DFT results

* MgBe₂As₂ (space group P3̄m1, no. 164): PET-MAD-S 1.6 (machine-learned potential) conventional cell volume (Z = 1) 79.63 Å³, volume per atom 15.93 Å³
* Ca3MnO4 (space group C2/m): DFT (r2SCAN) unit cell volume 207.5 Å³, number of formula units Z 2
* Cd₅Cu (space group P4/mmm, no. 123): r2SCAN+D4+SOC unit cell volume 115.5 Å³, number of formula units Z 1
* Er2Ni2Sn (space group P4/mbm): DFT (PBE) cell volume V (10 atoms) 193.3 Å³, volume per atom 19.33 Å³
* MgMo₂Se₇ (space group P1, no. 1): r2SCAN+rVV10 cell volume V 227.2 Å³, number of atoms in the cell 10
* FeNiB₂ (space group Amm2, no. 38): SevenNet-0 (machine-learned potential) cell volume (Z = 2) 63.81 Å³
* TaMoSi (space group P6̄2m, no. 189): DFT (r2SCAN) unit cell volume (Z = 3) 137.5 Å³
* Y₂RuNi (space group P4/mmm, no. 123): DFT (r2SCAN) unit cell volume (4 atoms) 77.43 Å³
* Cd2ZnTe3 (space group Cc): bond-order (force field) unit cell volume 759.9 Å³, number of formula units Z 4, volume per atom 31.66 Å³
* ZrRu₂Ge (space group P4/mmm, no. 123): DFT (r2SCAN) unit cell volume 61.03 Å³, number of atoms in the cell 4
* CdHgSeTe (space group P3m1, no. 156): rSCAN volume of the conventional unit cell (4 atoms) 130.0 Å³
* AgIn₅Se₈ (space group P4̄2m, no. 111): PET-MAD-S 1.6 (machine-learned potential) volume of the conventional unit cell 405.9 Å³, number of formula units Z 1, volume per atom 28.99 Å³